At the MACE-MPA-0 (machine-learned potential) level, Mg2ZnCdSe4 (I-4) shows a volume of 27 A^3/atom. According to DFT-r2SCAN, Ba2PtSn6 (P-3m1) has an ε_1 at 633 nm of -1.9 and an ε_2 at 633 nm of 20. At the DFT-r2SCAN level, HfNiGa (P-62m) shows a Ni–Ga nearest-neighbor distance of 2.45 Å and a Hf–Ni nearest-neighbor distance of 2.68 Å. At the DFT-r2SCAN level, TiSbS2 (R-3m) shows a bulk elastic modulus of 74 GPa. According to DFT-HSE06, Gd on Mg's site in LiNbO3-type MgTiO3 (R3c) (remark: further charges may be stable; 4f levels left out) has an ε(0/+1) − E_v of 4.44 eV and an E_c − ε(0/+1) of 0.68 eV. According to r2SCAN+rVV10, Na3SrNiBi5 (P21/m) has a mass per unit volume of 7.63 g/cm^3, a formation energy ΔE_cp relative to the most competing phases of 40 meV/atom, an E_coh of 2.70 eV per atom and a Fermi-level density of states of 0.45 per eV per atom. According to DFT-r2SCAN, ThWO4(TeO3) (P21/c) (at 300 K) has an intragranular κ_lat along the a axis (grain size 100 nm) of 2.4 W/m-K, a phonon thermal conductivity in the b direction inside one 100 nm grain of 1.3 W/m-K and a κ_L ∥ c (within one 100 nm grain) of 1.1 W/m-K. At the r2SCAN+rVV10 level, CuAsO4 (C2/m) (300 K) shows an intragranular κ_lat along the a axis (grain size 100 nm) of 6.1 W/m-K, a phonon thermal conductivity in the b direction inside one 100 nm grain of 57 W/m-K and a κ_L ∥ c (within one 100 nm grain) of 18 W/m-K.